Computed values

Li2ScBiTe4 [P2/m] / optB88-vdW (remark: doubtful: it includes the strain energy of another functional's geometry) / formation enthalpy -0.88 eV/atom